Task: estimate the r²SCAN+rVV10 result for Au1 P2 Rb5 in No. 166.
Answer: volumetric mass density 4.34 g/cm3 and E_coh per atom 2.33 eV atom⁻¹

Task: estimate the DFT-r2SCAN result for Al1 Au2 in No. 62.
Answer: volumetric mass density 14.14 g/cm3, E_coh per atom 3.80 eV atom⁻¹ and density of states at the Fermi level 0.20 per eV per atom

Q: What does r²SCAN+rVV10 give for C1 I1 La1 in No. 12?
A: The volumetric mass density is 5.42 g/cm3, the E_coh per atom is 5.57 eV atom⁻¹ and the density of states at the Fermi level is 0.32 per eV per atom.

Q: What does r²SCAN+rVV10 give for UNiSbN in P4/nmm?
A: The volumetric mass density is 10.64 g/cm3, the energy relative to competing phases is 34 meV atom⁻¹, the E_coh per atom is 5.60 eV atom⁻¹ and the density of states at the Fermi level is 0.85 per eV per atom.

Q: What does DFT-PBE give for Hf1 V2 in No. 194?
A: The volumetric mass density is 9.53 g/cm3, the energy relative to competing phases is 13 meV atom⁻¹, the E_coh per atom is 5.71 eV atom⁻¹ and the density of states at the Fermi level is 1.87 per eV per atom.
Experiment gives Hf1 V2 (Laves C15, Fd-3m) a density of 9.3 g/cm³.

Task: estimate the r²SCAN+U result for F6 Fe1 V1 in No. 14.
Answer: volumetric mass density 3.64 g/cm3 and energy relative to competing phases 1 meV atom⁻¹

Q: What does DFT-r2SCAN give for Eu2 O6 S1 in No. 121?
A: The volumetric mass density is 5.93 g/cm3 and the E_coh per atom is 5.20 eV atom⁻¹.

Task: estimate the r²SCAN+rVV10 result for Br1 Gd1 H2 in No. 166.
Answer: volumetric mass density 6.19 g/cm3, energy relative to competing phases -18 meV atom⁻¹ and E_coh per atom 3.85 eV atom⁻¹

Task: estimate the DFT-r2SCAN result for shandite Rh3Sn2S2.
Answer: volumetric mass density 8.14 g/cm3, E_coh per atom 4.66 eV atom⁻¹ and density of states at the Fermi level 0.53 per eV per atom
In the lab, Rh3Sn2S2 (R-3m) shows a density of 8.243 g/cm³ (trigonal, X-ray density).

Q: What does r²SCAN+U give for Co2 Li2 O11 P3 in No. 8?
A: The volumetric mass density is 3.44 g/cm3.

Task: estimate the DFT-PBE result for O6 Os1 Sr3 in No. 14.
Answer: volumetric mass density 6.09 g/cm3, energy relative to competing phases 2 meV atom⁻¹, E_coh per atom 5.41 eV atom⁻¹ and density of states at the Fermi level 0.64 per eV per atom

Task: estimate the r²SCAN+rVV10 result for Ag2 Br6 Te1 in No. 148.
Answer: volumetric mass density 5.23 g/cm3, energy relative to competing phases 3 meV atom⁻¹ and E_coh per atom 2.38 eV atom⁻¹

Task: estimate the DFT-r2SCAN result for FeOs3 in P63/mmc.
Answer: volumetric mass density 19.53 g/cm3, E_coh per atom 7.13 eV atom⁻¹ and density of states at the Fermi level 0.655 per eV per atom

Task: estimate the DFT-r2SCAN result for Al1 Ge2 Ru3 Ti3 in No. 189.
Answer: volumetric mass density 7.86 g/cm3, energy relative to competing phases 58 meV atom⁻¹, E_coh per atom 5.64 eV atom⁻¹ and density of states at the Fermi level 0.39 per eV per atom

Q: What does r²SCAN+rVV10 give for Tl2SrSnTe4 in I-42m?
A: The volumetric mass density is 6.85 g/cm3 and the E_coh per atom is 3.23 eV atom⁻¹.

Q: What does DFT-PBE give for Cu1 K1 Te1 in No. 194?
A: The volumetric mass density is 4.30 g/cm3 and the E_coh per atom is 2.87 eV atom⁻¹.

Q: What does DFT-PBEsol give for CaAl2C2 in P-3m1?
A: The volumetric mass density is 3.06 g/cm3.

Task: estimate the r²SCAN+rVV10 result for Al1 Br2 S1 Tl1 in No. 19.
Answer: volumetric mass density 4.74 g/cm3, energy relative to competing phases 23 meV atom⁻¹ and E_coh per atom 3.56 eV atom⁻¹

Q: What does DFT-r2SCAN give for VFe2 in I4/mmm?
A: The volumetric mass density is 7.33 g/cm3, the energy relative to competing phases is -27 meV atom⁻¹, the E_coh per atom is 4.79 eV atom⁻¹ and the density of states at the Fermi level is 0.41 per eV per atom.

Q: What does DFT-PBE give for Ba2 Br2 Cl1 Te1 in No. 139?
A: The volumetric mass density is 4.31 g/cm3, the energy relative to competing phases is 66 meV atom⁻¹ and the E_coh per atom is 3.76 eV atom⁻¹.

Task: estimate the DFT-r2SCAN result for F6 Rb1 Sb1 in No. 148.
Answer: volumetric mass density 4.14 g/cm3, energy relative to competing phases -272 meV atom⁻¹ and E_coh per atom 3.86 eV atom⁻¹

Task: estimate the DFT-PBE result for B2 Co2 Ho1 in No. 139.
Answer: volumetric mass density 8.66 g/cm3, energy relative to competing phases -53 meV atom⁻¹ and density of states at the Fermi level 0.30 per eV per atom

Task: estimate the DFT-r2SCAN result for Ba1 Hf2 O6 Sn1 in No. 160.
Answer: volumetric mass density 8.08 g/cm3, energy relative to competing phases 87 meV atom⁻¹ and E_coh per atom 6.67 eV atom⁻¹

Q: What does DFT-r2SCAN give for As1 Sb1 Th1 in No. 129?
A: The volumetric mass density is 8.85 g/cm3, the E_coh per atom is 4.94 eV atom⁻¹ and the density of states at the Fermi level is 0.261 per eV per atom.

Task: estimate the DFT-r2SCAN result for Be1 Ge1 Sc1 in No. 194.
Answer: volumetric mass density 4.50 g/cm3, E_coh per atom 4.55 eV atom⁻¹ and density of states at the Fermi level 0.41 per eV per atom

Q: What does r²SCAN+rVV10 give for Cs1 F4 Sb1 in No. 59?
A: The volumetric mass density is 3.64 g/cm3, the energy relative to competing phases is 95 meV atom⁻¹ and the E_coh per atom is 3.88 eV atom⁻¹.

Task: estimate the DFT-PBEsol result for Co1 Mo1 P2 in No. 194.
Answer: volumetric mass density 7.03 g/cm3 and density of states at the Fermi level 0.46 per eV per atom

Task: estimate the r²SCAN+rVV10 result for Cs1 Mo2 Nb1 S6 in No. 174.
Answer: volumetric mass density 4.20 g/cm3, energy relative to competing phases 68 meV atom⁻¹ and E_coh per atom 5.00 eV atom⁻¹

Q: What does r²SCAN+rVV10 give for Al1 H1 Sn1 Sr1 in No. 156?
A: The volumetric mass density is 4.41 g/cm3, the energy relative to competing phases is -66 meV atom⁻¹ and the E_coh per atom is 3.44 eV atom⁻¹.

Q: What does DFT-r2SCAN give for Al1 Cd1 Sb1 Te1 in No. 31?
A: The volumetric mass density is 5.04 g/cm3 and the E_coh per atom is 2.78 eV atom⁻¹.

Q: What does DFT-r2SCAN give for Ce1 F2 O1 in No. 14?
A: The volumetric mass density is 6.30 g/cm3, the energy relative to competing phases is 17 meV atom⁻¹ and the E_coh per atom is 6.02 eV atom⁻¹.

Task: estimate the r²SCAN+rVV10 result for Zr2IBr3 in P21/m.
Answer: volumetric mass density 5.53 g/cm3, energy relative to competing phases 31 meV atom⁻¹ and E_coh per atom 4.34 eV atom⁻¹